Simulation summary

According to DFT (r2SCAN), CK2O7PSb (P21/m, monoclinic) has a phonon contribution to the Helmholtz free energy (T = 50 K) of 83 meV/atom, a phonon contribution to the Helmholtz free energy (T = 100 K) of 81 meV/atom, a phonon contribution to the Helmholtz free energy (T = 200 K) of 68 meV/atom, a phonon contribution to the Helmholtz free energy (T = 298 K) of 49 meV/atom, a phonon contribution to the Helmholtz free energy (T = 600 K) of -44 meV/atom and a phonon contribution to the Helmholtz free energy (T = 1000 K) of -220 meV/atom. At the DFT (r2SCAN) level, In2P4SiSn (Fmm2, orthorhombic) shows a phonon contribution to the Helmholtz free energy (T = 50 K) of 40 meV/atom, a phonon contribution to the Helmholtz free energy (T = 100 K) of 36 meV/atom, a phonon contribution to the Helmholtz free energy (T = 200 K) of 19 meV/atom, a phonon contribution to the Helmholtz free energy (T = 298 K) of -8 meV/atom, a phonon contribution to the Helmholtz free energy (T = 600 K) of -133 meV/atom and a phonon contribution to the Helmholtz free energy (T = 1000 K) of -356 meV/atom. At the r²SCAN+rVV10 level, AlTe (P63/mmc, hexagonal) shows a phonon contribution to the Helmholtz free energy (T = 50 K) of 33 meV/atom, a phonon contribution to the Helmholtz free energy (T = 100 K) of 28 meV/atom, a phonon contribution to the Helmholtz free energy (T = 200 K) of 7 meV/atom, a phonon contribution to the Helmholtz free energy (T = 298 K) of -24 meV/atom, a phonon contribution to the Helmholtz free energy (T = 600 K) of -163 meV/atom and a phonon contribution to the Helmholtz free energy (T = 1000 K) of -405 meV/atom. According to DFT (r2SCAN), MgSSeZn (P3m1, trigonal) has a phonon contribution to the Helmholtz free energy (T = 50 K) of 37 meV/atom, a phonon contribution to the Helmholtz free energy (T = 100 K) of 33 meV/atom, a phonon contribution to the Helmholtz free energy (T = 200 K) of 16 meV/atom, a phonon contribution to the Helmholtz free energy (T = 298 K) of -11 meV/atom, a phonon contribution to the Helmholtz free energy (T = 600 K) of -136 meV/atom and a phonon contribution to the Helmholtz free energy (T = 1000 K) of -361 meV/atom. At the r²SCAN+rVV10 level, Cs2NaLi2I5 (C2/m) shows a phonon contribution to the Helmholtz free energy (T = 50 K) of 17 meV/atom, a phonon contribution to the Helmholtz free energy (T = 100 K) of 7 meV/atom, a phonon contribution to the Helmholtz free energy (T = 200 K) of -27 meV/atom, a phonon contribution to the Helmholtz free energy (T = 298 K) of -73 meV/atom, a phonon contribution to the Helmholtz free energy (T = 600 K) of -257 meV/atom and a phonon contribution to the Helmholtz free energy (T = 1000 K) of -562 meV/atom. At the DFT (r2SCAN) level, In5LaRh (P4/mmm, tetragonal) shows a phonon contribution to the Helmholtz free energy (T = 50 K) of 19 meV/atom, a phonon contribution to the Helmholtz free energy (T = 100 K) of 13 meV/atom, a phonon contribution to the Helmholtz free energy (T = 200 K) of -15 meV/atom, a phonon contribution to the Helmholtz free energy (T = 298 K) of -54 meV/atom, a phonon contribution to the Helmholtz free energy (T = 600 K) of -219 meV/atom and a phonon contribution to the Helmholtz free energy (T = 1000 K) of -498 meV/atom. At the DFT (r2SCAN) level, IrMn2 (Cmcm, orthorhombic) shows a phonon contribution to the Helmholtz free energy (T = 50 K) of 33 meV/atom, a phonon contribution to the Helmholtz free energy (T = 100 K) of 30 meV/atom, a phonon contribution to the Helmholtz free energy (T = 200 K) of 13 meV/atom, a phonon contribution to the Helmholtz free energy (T = 298 K) of -15 meV/atom, a phonon contribution to the Helmholtz free energy (T = 600 K) of -142 meV/atom and a phonon contribution to the Helmholtz free energy (T = 1000 K) of -370 meV/atom. According to DFT (r2SCAN), Ag5Mg3F12 (P-62m) has a phonon contribution to the Helmholtz free energy (T = 50 K) of 41 meV/atom, a phonon contribution to the Helmholtz free energy (T = 100 K) of 37 meV/atom, a phonon contribution to the Helmholtz free energy (T = 200 K) of 20 meV/atom, a phonon contribution to the Helmholtz free energy (T = 298 K) of -6 meV/atom, a phonon contribution to the Helmholtz free energy (T = 600 K) of -128 meV/atom and a phonon contribution to the Helmholtz free energy (T = 1000 K) of -348 meV/atom. According to DFT (r2SCAN), Ag5AuF4 (Cm, monoclinic) has a phonon contribution to the Helmholtz free energy (T = 50 K) of 27 meV/atom, a phonon contribution to the Helmholtz free energy (T = 100 K) of 22 meV/atom, a phonon contribution to the Helmholtz free energy (T = 200 K) of -2 meV/atom, a phonon contribution to the Helmholtz free energy (T = 298 K) of -36 meV/atom, a phonon contribution to the Helmholtz free energy (T = 600 K) of -185 meV/atom and a phonon contribution to the Helmholtz free energy (T = 1000 K) of -442 meV/atom. According to r²SCAN+U, NiSi(BO3)2 (R-3) has a phonon contribution to the Helmholtz free energy (T = 50 K) of 113 meV/atom, a phonon contribution to the Helmholtz free energy (T = 100 K) of 113 meV/atom, a phonon contribution to the Helmholtz free energy (T = 200 K) of 110 meV/atom, a phonon contribution to the Helmholtz free energy (T = 298 K) of 102 meV/atom, a phonon contribution to the Helmholtz free energy (T = 600 K) of 50 meV/atom and a phonon contribution to the Helmholtz free energy (T = 1000 K) of -67 meV/atom. At the DFT (r2SCAN) level, Si4Ti5 (P41212, tetragonal) shows a phonon contribution to the Helmholtz free energy (T = 50 K) of 52 meV/atom, a phonon contribution to the Helmholtz free energy (T = 100 K) of 51 meV/atom, a phonon contribution to the Helmholtz free energy (T = 200 K) of 42 meV/atom, a phonon contribution to the Helmholtz free energy (T = 298 K) of 25 meV/atom, a phonon contribution to the Helmholtz free energy (T = 600 K) of -69 meV/atom and a phonon contribution to the Helmholtz free energy (T = 1000 K) of -250 meV/atom. According to DFT (r2SCAN), BMgO3Rb (P213, cubic) has a phonon contribution to the Helmholtz free energy (T = 50 K) of 84 meV/atom, a phonon contribution to the Helmholtz free energy (T = 100 K) of 82 meV/atom, a phonon contribution to the Helmholtz free energy (T = 200 K) of 72 meV/atom, a phonon contribution to the Helmholtz free energy (T = 298 K) of 54 meV/atom, a phonon contribution to the Helmholtz free energy (T = 600 K) of -33 meV/atom and a phonon contribution to the Helmholtz free energy (T = 1000 K) of -200 meV/atom. According to r²SCAN+rVV10, K2PrCl5 (Pnma) has a phonon contribution to the Helmholtz free energy (T = 50 K) of 25 meV/atom, a phonon contribution to the Helmholtz free energy (T = 100 K) of 20 meV/atom, a phonon contribution to the Helmholtz free energy (T = 200 K) of -3 meV/atom, a phonon contribution to the Helmholtz free energy (T = 298 K) of -37 meV/atom, a phonon contribution to the Helmholtz free energy (T = 600 K) of -186 meV/atom and a phonon contribution to the Helmholtz free energy (T = 1000 K) of -443 meV/atom. At the DFT (r2SCAN) level, AlS3Y (Pnma, orthorhombic) shows a phonon contribution to the Helmholtz free energy (T = 50 K) of 42 meV/atom, a phonon contribution to the Helmholtz free energy (T = 100 K) of 40 meV/atom, a phonon contribution to the Helmholtz free energy (T = 200 K) of 26 meV/atom, a phonon contribution to the Helmholtz free energy (T = 298 K) of 3 meV/atom, a phonon contribution to the Helmholtz free energy (T = 600 K) of -108 meV/atom and a phonon contribution to the Helmholtz free energy (T = 1000 K) of -315 meV/atom. At the r²SCAN+rVV10 level, Ba2MnSe2Te (Pnma, orthorhombic) shows a phonon contribution to the Helmholtz free energy (T = 50 K) of 20 meV/atom, a phonon contribution to the Helmholtz free energy (T = 100 K) of 13 meV/atom, a phonon contribution to the Helmholtz free energy (T = 200 K) of -15 meV/atom, a phonon contribution to the Helmholtz free energy (T = 298 K) of -55 meV/atom, a phonon contribution to the Helmholtz free energy (T = 600 K) of -221 meV/atom and a phonon contribution to the Helmholtz free energy (T = 1000 K) of -500 meV/atom. According to DFT (r2SCAN), Al2C2Sr (P-3m1, trigonal) has a phonon contribution to the Helmholtz free energy (T = 50 K) of 70 meV/atom, a phonon contribution to the Helmholtz free energy (T = 100 K) of 69 meV/atom, a phonon contribution to the Helmholtz free energy (T = 200 K) of 62 meV/atom, a phonon contribution to the Helmholtz free energy (T = 298 K) of 48 meV/atom, a phonon contribution to the Helmholtz free energy (T = 600 K) of -30 meV/atom and a phonon contribution to the Helmholtz free energy (T = 1000 K) of -189 meV/atom. At the DFT (r2SCAN) level, HgO4W (C2/c, monoclinic) shows a phonon contribution to the Helmholtz free energy (T = 50 K) of 65 meV/atom, a phonon contribution to the Helmholtz free energy (T = 100 K) of 62 meV/atom, a phonon contribution to the Helmholtz free energy (T = 200 K) of 48 meV/atom, a phonon contribution to the Helmholtz free energy (T = 298 K) of 26 meV/atom, a phonon contribution to the Helmholtz free energy (T = 600 K) of -76 meV/atom and a phonon contribution to the Helmholtz free energy (T = 1000 K) of -266 meV/atom. According to DFT (r2SCAN), SrZn5 (P6/mmm) has a phonon contribution to the Helmholtz free energy (T = 50 K) of 22 meV/atom, a phonon contribution to the Helmholtz free energy (T = 100 K) of 16 meV/atom, a phonon contribution to the Helmholtz free energy (T = 200 K) of -8 meV/atom, a phonon contribution to the Helmholtz free energy (T = 298 K) of -44 meV/atom, a phonon contribution to the Helmholtz free energy (T = 600 K) of -200 meV/atom and a phonon contribution to the Helmholtz free energy (T = 1000 K) of -466 meV/atom. According to DFT (r2SCAN), NiPY (P63/mmc, hexagonal) has a phonon contribution to the Helmholtz free energy (T = 50 K) of 38 meV/atom, a phonon contribution to the Helmholtz free energy (T = 100 K) of 36 meV/atom, a phonon contribution to the Helmholtz free energy (T = 200 K) of 21 meV/atom, a phonon contribution to the Helmholtz free energy (T = 298 K) of -4 meV/atom, a phonon contribution to the Helmholtz free energy (T = 600 K) of -123 meV/atom and a phonon contribution to the Helmholtz free energy (T = 1000 K) of -338 meV/atom. According to r²SCAN+U, CrGeNbO6 (P42nm) has a phonon contribution to the Helmholtz free energy (T = 50 K) of 77 meV/atom, a phonon contribution to the Helmholtz free energy (T = 100 K) of 76 meV/atom, a phonon contribution to the Helmholtz free energy (T = 200 K) of 70 meV/atom, a phonon contribution to the Helmholtz free energy (T = 298 K) of 58 meV/atom, a phonon contribution to the Helmholtz free energy (T = 600 K) of -14 meV/atom and a phonon contribution to the Helmholtz free energy (T = 1000 K) of -164 meV/atom. According to DFT (r2SCAN), B2MgO5Sr (P21/c, monoclinic) has a phonon contribution to the Helmholtz free energy (T = 50 K) of 100 meV/atom, a phonon contribution to the Helmholtz free energy (T = 100 K) of 98 meV/atom, a phonon contribution to the Helmholtz free energy (T = 200 K) of 91 meV/atom, a phonon contribution to the Helmholtz free energy (T = 298 K) of 78 meV/atom, a phonon contribution to the Helmholtz free energy (T = 600 K) of 6 meV/atom and a phonon contribution to the Helmholtz free energy (T = 1000 K) of -138 meV/atom. According to DFT (r2SCAN), MgSiSr (Pnma, orthorhombic) has a phonon contribution to the Helmholtz free energy (T = 50 K) of 33 meV/atom, a phonon contribution to the Helmholtz free energy (T = 100 K) of 29 meV/atom, a phonon contribution to the Helmholtz free energy (T = 200 K) of 12 meV/atom, a phonon contribution to the Helmholtz free energy (T = 298 K) of -16 meV/atom, a phonon contribution to the Helmholtz free energy (T = 600 K) of -145 meV/atom and a phonon contribution to the Helmholtz free energy (T = 1000 K) of -375 meV/atom. According to DFT (r2SCAN), La3Sc5O12 (Ia-3d) has a phonon contribution to the Helmholtz free energy (T = 50 K) of 61 meV/atom, a phonon contribution to the Helmholtz free energy (T = 100 K) of 59 meV/atom, a phonon contribution to the Helmholtz free energy (T = 200 K) of 50 meV/atom, a phonon contribution to the Helmholtz free energy (T = 298 K) of 32 meV/atom, a phonon contribution to the Helmholtz free energy (T = 600 K) of -58 meV/atom and a phonon contribution to the Helmholtz free energy (T = 1000 K) of -234 meV/atom. According to DFT (r2SCAN), ErFNaO4P (C2/m, monoclinic) has a phonon contribution to the Helmholtz free energy (T = 50 K) of 76 meV/atom, a phonon contribution to the Helmholtz free energy (T = 100 K) of 74 meV/atom, a phonon contribution to the Helmholtz free energy (T = 200 K) of 64 meV/atom, a phonon contribution to the Helmholtz free energy (T = 298 K) of 46 meV/atom, a phonon contribution to the Helmholtz free energy (T = 600 K) of -41 meV/atom and a phonon contribution to the Helmholtz free energy (T = 1000 K) of -211 meV/atom. According to DFT (r2SCAN), CuO4PtZn (Imma, orthorhombic) has a phonon contribution to the Helmholtz free energy (T = 50 K) of 67 meV/atom, a phonon contribution to the Helmholtz free energy (T = 100 K) of 66 meV/atom, a phonon contribution to the Helmholtz free energy (T = 200 K) of 57 meV/atom, a phonon contribution to the Helmholtz free energy (T = 298 K) of 41 meV/atom, a phonon contribution to the Helmholtz free energy (T = 600 K) of -44 meV/atom and a phonon contribution to the Helmholtz free energy (T = 1000 K) of -212 meV/atom. At the r²SCAN+rVV10 level, K3S3Sb (P213, cubic) shows a phonon contribution to the Helmholtz free energy (T = 50 K) of 27 meV/atom, a phonon contribution to the Helmholtz free energy (T = 100 K) of 21 meV/atom, a phonon contribution to the Helmholtz free energy (T = 200 K) of -2 meV/atom, a phonon contribution to the Helmholtz free energy (T = 298 K) of -37 meV/atom, a phonon contribution to the Helmholtz free energy (T = 600 K) of -186 meV/atom and a phonon contribution to the Helmholtz free energy (T = 1000 K) of -443 meV/atom. At the r²SCAN+U level, GdCu3Fe4O12 (Im-3) shows a phonon contribution to the Helmholtz free energy (T = 50 K) of 67 meV/atom, a phonon contribution to the Helmholtz free energy (T = 100 K) of 66 meV/atom, a phonon contribution to the Helmholtz free energy (T = 200 K) of 58 meV/atom, a phonon contribution to the Helmholtz free energy (T = 298 K) of 43 meV/atom, a phonon contribution to the Helmholtz free energy (T = 600 K) of -38 meV/atom and a phonon contribution to the Helmholtz free energy (T = 1000 K) of -202 meV/atom. At the DFT (r2SCAN) level, CuF6Pt (Cc, monoclinic) shows a phonon contribution to the Helmholtz free energy (T = 50 K) of 56 meV/atom, a phonon contribution to the Helmholtz free energy (T = 100 K) of 53 meV/atom, a phonon contribution to the Helmholtz free energy (T = 200 K) of 42 meV/atom, a phonon contribution to the Helmholtz free energy (T = 298 K) of 21 meV/atom, a phonon contribution to the Helmholtz free energy (T = 600 K) of -78 meV/atom and a phonon contribution to the Helmholtz free energy (T = 1000 K) of -267 meV/atom. According to DFT (r2SCAN), Mg3MoN4 (Pmn21, orthorhombic) has a phonon contribution to the Helmholtz free energy (T = 50 K) of 79 meV/atom, a phonon contribution to the Helmholtz free energy (T = 100 K) of 78 meV/atom, a phonon contribution to the Helmholtz free energy (T = 200 K) of 72 meV/atom, a phonon contribution to the Helmholtz free energy (T = 298 K) of 60 meV/atom, a phonon contribution to the Helmholtz free energy (T = 600 K) of -11 meV/atom and a phonon contribution to the Helmholtz free energy (T = 1000 K) of -159 meV/atom. According to r²SCAN+U, CoO7P2Sr (P21/c, monoclinic) has a phonon contribution to the Helmholtz free energy (T = 50 K) of 88 meV/atom, a phonon contribution to the Helmholtz free energy (T = 100 K) of 87 meV/atom, a phonon contribution to the Helmholtz free energy (T = 200 K) of 78 meV/atom, a phonon contribution to the Helmholtz free energy (T = 298 K) of 63 meV/atom, a phonon contribution to the Helmholtz free energy (T = 600 K) of -15 meV/atom and a phonon contribution to the Helmholtz free energy (T = 1000 K) of -169 meV/atom. According to r²SCAN+rVV10, SnTe4Y4 (C2/m, monoclinic) has a phonon contribution to the Helmholtz free energy (T = 50 K) of 21 meV/atom, a phonon contribution to the Helmholtz free energy (T = 100 K) of 15 meV/atom, a phonon contribution to the Helmholtz free energy (T = 200 K) of -12 meV/atom, a phonon contribution to the Helmholtz free energy (T = 298 K) of -49 meV/atom, a phonon contribution to the Helmholtz free energy (T = 600 K) of -209 meV/atom and a phonon contribution to the Helmholtz free energy (T = 1000 K) of -482 meV/atom. According to DFT (r2SCAN), Al4O8Ti (C2/m, monoclinic) has a phonon contribution to the Helmholtz free energy (T = 50 K) of 88 meV/atom, a phonon contribution to the Helmholtz free energy (T = 100 K) of 88 meV/atom, a phonon contribution to the Helmholtz free energy (T = 200 K) of 84 meV/atom, a phonon contribution to the Helmholtz free energy (T = 298 K) of 74 meV/atom, a phonon contribution to the Helmholtz free energy (T = 600 K) of 12 meV/atom and a phonon contribution to the Helmholtz free energy (T = 1000 K) of -122 meV/atom.